Compound, Space group, System, Method, ΔE vs. the undeformed cell [meV atom⁻¹], Average in-plane stress (tensile positive) [GPa]
ordered Mg0.4Cd0.4Hg0.2Te, Cm, under biaxial strain of +2% in the (001) plane, PET-MAD-S 1.6 (machine-learned potential), 3.672, 0.877